Crystal	Space group	Case	Functional	Remark	Result	measured
Fe₁₁O₁₆	P2/m, no. 10	-	r²SCAN+U	-	density 4.92 g/cm³; energy above competing phases 27 meV/atom	-
wurtzite InAs	P63mc	holes	HSE06 + SOC	-	Seebeck coefficient at 600 K (doping 1e+18 per cm³) 378 μV/K; Seebeck coefficient at 600 K (doping 1e+19 per cm³) 332 μV/K; Seebeck coefficient at 600 K (doping 1e+20 per cm³) 163 μV/K; Seebeck coefficient at 600 K (doping 1e+21 per cm³) 67 μV/K	-
Cs₄PuS₈Th₃	R3̄m, no. 166	-	r²SCAN+rVV10	-	formation energy -1.95 eV/atom	-
Ag₄BaHf	Pmma, no. 51	-	r²SCAN	-	volume 24.6 Å³/atom	-
Cl₆LiNaW	P3̄1c, no. 163	-	r²SCAN+U	-	electron density of states mass 4.7 m_e; effective density of conduction states at 300 K 2.6e+20 per cm³; distance to the next conduction band of its spin 0.00 eV; hole mass 9.2 m_e; hole density of states mass 14 m_e; effective density of valence states at 300 K 1.4e+21 per cm³	-
MgS₂Zn	P4̄m2, no. 115	valence-band holes	HSE06 + SOC	-	Seebeck coefficient at 600 K (doping 1e+18 per cm³) 730 μV/K; Seebeck coefficient at 600 K (doping 1e+19 per cm³) 532 μV/K; Seebeck coefficient at 600 K (doping 1e+20 per cm³) 336 μV/K; Seebeck coefficient at 600 K (doping 1e+21 per cm³) 157 μV/K	-
Au₂LaSn	Fm3̄m, no. 225	-	r²SCAN	-	colour CIELAB (L*) 82; colour CIELAB (a*) 1; colour CIELAB (b*) 23; colour CIELAB (C*) 23	-
Rh₅Sr₂Zn₅	Pmmm, no. 47	-	r²SCAN	-	interband ε2 (3 eV) 7.4; interband ε2 (5 eV) 5.0	-
Mg₂Ni₃Si Laves phase (011̄2)	-	terminated by a half layer of NiSi over Mg	r²SCAN	-	work function 4.20 eV	-
Heusler MnRh₂Sn (1 1 1)	-	terminated by a half layer of Mn over Rh	r²SCAN	-	surface energy 1.80 J/m2	-
MgSnF4	P-1	electrons	r²SCAN + SOC	-	Seebeck coefficient at 600 K (doping 1e+18 per cm³) -751 μV/K; Seebeck coefficient at 600 K (doping 1e+19 per cm³) -552 μV/K; Seebeck coefficient at 600 K (doping 1e+20 per cm³) -355 μV/K; Seebeck coefficient at 600 K (doping 1e+21 per cm³) -165 μV/K	-
As₄Ba₃Mn₄Te₅Zn₄	P4̄m2, no. 115	-	r²SCAN	-	formation energy -0.91 eV/atom	-
BaPbSe₂	P4/mmm, no. 123	-	r²SCAN	-	calculated band gap 1.39 eV	-
Cr23C6-type B₆Fe₂₃	-	-	r²SCAN + SOC	-	spin magnetisation 2.22 T	saturation magnetisation = 1.696 T
AgGaAl4S8	P-42m	electrons	HSE06 + SOC	-	highest power factor over relaxation time (300 K) 11 ×10¹⁰ W/(m K² s); highest power factor over relaxation time (600 K) 34 ×10¹⁰ W/(m K² s); highest power factor over relaxation time (900 K) 58 ×10¹⁰ W/(m K² s)	-
Ru-1212 (Ru-1212)	P4/mmm, no. 123	-	r²SCAN	-	log moment slope with log volume 0.09; hydrostatic bulk modulus 143 GPa	bulk modulus = 147 GPa (tetragonal, powder, Birch-Murnaghan fit to 32 GPa, with pressure derivative 8.5, synchrotron XRD)
Cr₂O₈Sr₃	C2, no. 5	-	PET-OMat-S (machine-learned potential)	without LO-TO splitting	highest zone-center phonon frequency 825 cm-1	-
Ge₄NiPd₂	R3̄m, no. 166	-	r²SCAN	-	states at the Fermi level 0.35 per eV per atom	-
Br₅ClK₂S	I4mm, no. 107	-	GGA-PBEsol	-	highest zone-centre vibration of the computed cell 321.2 cm⁻¹	-
BaTiTeOx glass (Ba:Ti:Te = 34:7:59)	-	-	r²SCAN+rVV10	a learned potential made the glass; this method failed its lab check; its conductivities tend to be low	Allen-Feldman thermal conductivity (100 K) 0.270 W/(m K); Allen-Feldman thermal conductivity (150 K) 0.322 W/(m K); Allen-Feldman thermal conductivity (200 K) 0.356 W/(m K); Allen-Feldman thermal conductivity (250 K) 0.380 W/(m K); Allen-Feldman thermal conductivity (400 K) 0.420 W/(m K); Allen-Feldman thermal conductivity (500 K) 0.432 W/(m K)	-
Al₈La₃Zn₃	Immm, no. 71	-	r²SCAN	-	states at the Fermi level 0.39 per eV per atom	-
Cs2CaPaSe4	P2/m	-	r²SCAN+rVV10	-	volume 33.4 Å³/atom	-
As₄CdGa₄S	R3m, no. 160	Mg replacing Ga (Mg_Ga), site 3a at 0 0 0.6, in the growth that favours it most	r²SCAN with HSE06 band edges	-	formation energy with Fermi level in mid gap 0.71 eV	-
SiZn₃	Cmmm, no. 65	-	HSE	doubtful: it includes the strain energy of another functional's geometry	formation energy 0.22 eV/atom	-
K2SrCr2O8	R-3m	-	r²SCAN shifted to the HSE06 gap	-	onset of direct absorption at 1 per μm 4.46 eV; calculated onset above band gap 0.17 eV; onset of direct absorption at 10 per μm 4.54 eV; direct absorption at 589 nm 0.00 per μm; efficiency of an ideal solar cell 0.5 μm thick by direct absorption 0.0 %	-
Mg₃Te₄Zn	P4̄3m, no. 215	-	r²SCAN	-	calculated least direct gap 2.42 eV	-
BaCa₂F₈	C2/m, no. 12	-	r²SCAN	-	formation energy -3.38 eV/atom	-
Cl₄F₂GeRb₂	I4/mmm, no. 139	-	GGA-PBEsol	-	lowest optical phonon at the zone centre (negative if imaginary) -35.22 cm⁻¹; mean electronic relative permittivity 2.590; long-wavelength refractive index (mean over directions) 1.609; birefringence (extraordinary less ordinary index) -0.098	-
Ba2Sr3Ga2	C2/m	-	r²SCAN	-	shear modulus 7.9 GPa; Young's modulus 20.1 GPa; Poisson ratio 0.28; density 3.72 g/cm³; hydrostatic bulk modulus 15.1 GPa; universal anisotropy index 0.61	-
AuPtZn₄	C2/m, no. 12	-	r²SCAN	-	resistivity times mean free path along worst axis 11.2 ×10⁻¹⁶ Ω m²	-
AuGe₂Zr	P4/nmm, no. 129	on the lattice of ZrCuGe2	r²SCAN	-	mean distance to the nearest neighbour 2.702 Å; mean distance from the Au site to its 8 nearest neighbours 2.695 Å	-
Al₅Cu₃Y₂	Ibam, no. 72	-	r²SCAN	-	states at the Fermi level 0.32 per eV per atom	-